First-principles data

Formula & Symmetry & Case & Theory & Remark & Result & experiment \\
\hline
K2RhOs3O12 & R-3m, #166 & - & r2SCAN & - & first-neighbor distance r(Os–O) 1.83 Å; first-neighbor distance r(Rh–O) 1.98 Å; first-neighbor distance r(K–O) 3.05 Å & - \\
CaCu2BS4 & I-42m, #121 & - & r2SCAN & - & CIE L* 45; a* 3; yellowness (b*) -8; CIELAB chroma C* 8 & - \\
amorphous Sb34As22Se44 & - & - & r2SCAN & a learned potential made the glass & total dielectric constant (electronic + ionic) 20.931 & - \\
KCaPu2Br8 & P2/m, #10 & - & r2SCAN+rVV10 & - & saturation magnetic polarisation Js 0.30 T; spin polarization of the density of states at the Fermi level 100 % & - \\
L12 GdAl3 & - & - & r2SCAN & - & G-modulus 72 GPa; elastic modulus (E) 166 GPa & - \\
Ba6Y3Cu9O20 & Pmmm & - & r2SCAN & - & net spin moment 0.00 μ_B/atom & - \\
YSc2In3Se6 & C2/m, #12 & - & r2SCAN+rVV10 & - & C44 27.5 GPa; C55 27.7 GPa; C66 30.0 GPa; C15 -11.0 GPa; C25 11.3 GPa; C35 0.2 GPa & - \\
vertical In2Se3-oct/HfSeS heterostructure of monolayers & - & - & r2SCAN+rVV10 & - & binding energy Eb 13.27 meV/Å^2; interlayer separation 3.376 Å; interface dipole 0.006 eV & - \\
MgNpRuO6 & P-1, #2 & - & r2SCAN & - & D_calc 7.24 g cm⁻³; energy above the convex hull of competing phases 13 meV atom⁻¹; cohesive energy Ec 5.68 eV atom⁻¹; density of states at the Fermi level 0.12 per eV per atom & - \\
cuprite Cu2O & - & Cl-Na pair (Cl_O–Na_Cu) & HSE06 & Cl_O–Na_Cu(-1) has rearranged away from the named sites; shallow levels aren't counted & most negative stable charge state -1 e & - \\
spinel Li2ZnMn3O8 & - & - & r2SCAN+U & - & saturation magnetic polarisation Js 0.77 T & LiZn0.5Mn1.5O4 (alloy, spinel): saturation moment per atom 0.606 μB (4.2 K) \\
Sb4Se3 & R-3m, #166 & - & r2SCAN + spin-orbit coupling & The undoped crystal's own electrons and holes change the coefficient by 10 μV/K or more up to 10²⁰ per cm³ at 300 K, up to 10²⁰ at 600 K and up to 10²⁰ at 900 K, and the second set's often at heavier doping and lower temperature too. Those values, of which some even have their sign reversed, hang on the overlap, and on giving electrons and holes the same relaxation time. r2SCAN can close a real gap. HSE06 gives these bands no gap & intrinsic a-axis thermopower at 300 K 37 uV/K; intrinsic a-axis thermopower at 600 K 31 uV/K & - \\
film of HfRh on ZrO2 & - & - & r2SCAN & a learned potential made the glass & vacuum work function of the electrode cleaved from the insulator 3.74 eV; unrelaxed interfacial separation energy per unit area 3.45 J/m² & - \\
AlN & F-43m, #216 & (1 1 0) surface & r2SCAN & - & surface ionization potential 5.81 eV & AlN (P63mc): surface ionisation energy 9.5 eV (air-exposed epitaxial film, unchanged after sputter and anneal, synchrotron ARUPS) \\
La3Rh2Zn2Si4 & Immm, #71 & - & r2SCAN & - & formation energy -0.82 eV atom⁻¹ & - \\
Na3MnIn3Br8 & R-3m, #166 & - & r2SCAN+U+rVV10 & - & E above hull 50 meV atom⁻¹; D_calc 3.93 g cm⁻³ & - \\